First-principles data

Compound	Symmetry	Case	observed	Functional	Calculated direct band gap [eV]
Ag2InF5	Cmcm	biaxial ε∥ = +0.5%, (010) plane	-	HSE	3.095
chalcopyrite-type ZnSnP2	-	+1.5% uniaxial strain parallel to [110]	unstrained ZnSnP2 (I-42d): band gap 1.66 eV	GGA-PBEsol	0.729
RbTlP	C2/m	-	-	MN12-SX	0.332
Sr2SeI2	P-3m1	-	-	HSE06+D3	4.417